First-principles data

- orthorhombic SrCuO₂, (001) biaxial strain, ε = -1%: PBE+D3(BJ) density of states within about 0.2 eV of the Fermi energy 0.177 states/eV per atom